With r²SCAN+D4, we obtain for (C2H7N)(C2N2S4) (P1) a ρ of 1.47 g/cm3 and an energy relative to the most stable decomposition products of 294 meV per atom.

With r²SCAN, we obtain for Na$_{2}$HgO$_{2}$ (I4/mmm, #139) a ρ of 6.06 g/cm3, an energy relative to the most stable decomposition products of -143 meV per atom and a cohesive energy of 2.87 eV per atom.